Simulation summary

NiZr(BO3)2 (space group R-3); PBE; net magnetic moment 0.00 μB/formula unit